{"compound": "La2PdZn3Al4", "space_group": "P-4m2", "method": "r2SCAN", "second-order elastic constant C11 [GPa]": 145, "second-order elastic constant C12 [GPa]": 35.0, "second-order elastic constant C13 [GPa]": 65.9, "second-order elastic constant C33 [GPa]": 124, "second-order elastic constant C44 [GPa]": 52.4, "second-order elastic constant C66 [GPa]": 44.3}
{"compound": "calcium indium tin oxide (CaIn₂SnO₆)", "space_group": "R3, No. 146", "method": "r2SCAN", "second-order elastic constant C11 [GPa]": 269, "second-order elastic constant C12 [GPa]": 139, "second-order elastic constant C13 [GPa]": 102, "second-order elastic constant C33 [GPa]": 215, "second-order elastic constant C44 [GPa]": 64.8, "second-order elastic constant C14 [GPa]": 6.6}
{"compound": "chromium iron phosphide (Cr₃FeP₄)", "space_group": "Pm, No. 6", "method": "r2SCAN", "second-order elastic constant C44 [GPa]": 79.5, "second-order elastic constant C55 [GPa]": 149, "second-order elastic constant C66 [GPa]": 130, "second-order elastic constant C15 [GPa]": 3.2, "second-order elastic constant C25 [GPa]": -3.8, "second-order elastic constant C35 [GPa]": -0.7}
{"compound": "calcium manganese tin oxide (CaMnSnO₄)", "space_group": "Imma, No. 74", "method": "r2SCAN+U", "second-order elastic constant C44 [GPa]": 54.1, "second-order elastic constant C55 [GPa]": 57.3, "second-order elastic constant C66 [GPa]": 12.8}
{"compound": "Cs₃In₃(PO₄)₄", "space_group": "C2/c, No. 15", "method": "r2SCAN", "second-order elastic constant C11 [GPa]": 108, "second-order elastic constant C12 [GPa]": 41.9, "second-order elastic constant C13 [GPa]": 35.1, "second-order elastic constant C22 [GPa]": 88.8, "second-order elastic constant C23 [GPa]": 29.0, "second-order elastic constant C33 [GPa]": 124}
{"compound": "nickel aluminum chromium oxide (NiAlCrO₄)", "space_group": "P4₁22, No. 91", "method": "r2SCAN+U", "second-order elastic constant C11 [GPa]": 367, "second-order elastic constant C12 [GPa]": 139, "second-order elastic constant C13 [GPa]": 160, "second-order elastic constant C33 [GPa]": 340, "second-order elastic constant C44 [GPa]": 111, "second-order elastic constant C66 [GPa]": 92.9}
{"compound": "FeCr2IrO8", "space_group": "Cmmm", "method": "r2SCAN+U", "second-order elastic constant C11 [GPa]": 439, "second-order elastic constant C12 [GPa]": 29.8, "second-order elastic constant C13 [GPa]": 147, "second-order elastic constant C22 [GPa]": 447, "second-order elastic constant C23 [GPa]": 174, "second-order elastic constant C33 [GPa]": 405}
{"compound": "Ti₂VAl intermetallic", "space_group": "Fm3̄m, No. 225", "method": "r2SCAN", "second-order elastic constant C11 [GPa]": 169, "second-order elastic constant C12 [GPa]": 96.3, "second-order elastic constant C44 [GPa]": 89.8}